1. ZnBeS2 (space group I-42d), hole transport: HSE06+SOC (S²σ/τ)_max at T = 300 K 16 ×10¹⁰ W/(m K² s), (S²σ/τ)_max at T = 600 K 49 ×10¹⁰ W/(m K² s), (S²σ/τ)_max at T = 900 K 86 ×10¹⁰ W/(m K² s)